r²SCAN+rVV10 gives MgGaTe3 [P21/m] a unit-cell volume (10 atoms) of 316.4 Å³. r²SCAN gives CaAu2O4 [I41/a] a cell volume V (Z = 4) of 364.0 Å³. PBE predicts that ScIn3O6 [Pc] has a unit cell volume (Z = 2) of 250.7 Å³ and a volume per atom of 12.54 Å³. r²SCAN+rVV10 gives antimony sulfochloride [R3m] a unit cell volume (hexagonal axes) of 240.0 Å³ and a number of formula units Z of 3.